DFT results

PBE predicts that trigonal In2AlAsSb2 (space group #156) has a cell volume V of 192.0 Å³ and a number of atoms in the cell of 6.

MACE-MPA-0+D3(BJ) (machine-learned potential) predicts that monoclinic HfSn3O8 (space group #8) has a cell volume V of 344.2 Å³ and a number of formula units Z of 2.

r2SCAN predicts that RuIr3O8 (space group Immm) has a volume of the unit cell (24 atoms) of 253.7 Å³.

vdW-DF2 predicts that trigonal Hg3Sb2AsP3 (space group #157) has a unit cell volume (9 atoms) of 304.6 Å³.

r2SCAN gives tetragonal Na2CaMg (space group #99) a cell volume V (Z = 3) of 413.0 Å³.

r²SCAN+rVV10 gives trigonal Ba2Ni3 (space group #164) a volume of the unit cell of 136.0 Å³ and a number of formula units Z of 1.

PBE predicts that cubic Zr3GaH (space group #221) has a cell volume V of 84.40 Å³ and a number of formula units Z of 1.

r2SCAN gives hexagonal KSi2 (space group #194) a cell volume V of 152.2 Å³ and a number of formula units Z of 2.

PET-MAD-S 1.6 (machine-learned potential) gives monoclinic Y4N2Te3 (space group #12) a volume of the unit cell of 473.1 Å³ and a number of formula units Z of 2.

r²SCANh predicts that LaCoO3 (space group P-1) has a volume of the unit cell (10 atoms) of 113.5 Å³.

PET-OMAD-S (machine-learned potential) predicts that tetragonal Mo2RhAl (space group #123) has a volume of the unit cell of 58.21 Å³ and a number of atoms in the cell of 4.

PBE gives HfLu (space group P-6m2) a volume of the unit cell (2 atoms) of 50.43 Å³.

r2SCAN gives SnSiGe2O8 (space group P-1) a cell volume of 115.1 Å³ and a number of atoms in the cell of 12.

PBE gives monoclinic ordered Zn0.5Hg0.5S0.5Te0.25Se0.25 (space group #6) a conventional cell volume (8 atoms) of 213.5 Å³ and a volume per atom of 26.69 Å³.

r2SCAN gives Ta2V2CN (space group P3m1) a unit cell volume (Z = 1) of 73.08 Å³.

r2SCAN predicts that tetragonal YHfNi (space group #129) has a unit cell volume of 128.9 Å³, a number of atoms in the cell of 6 and a volume per atom of 21.48 Å³.